DFT results

[LDA] Al4Sb3P [P-43m]: alloy formation enthalpy from the F-43m parent compounds AlSb and AlP = 47.07 meV atom⁻¹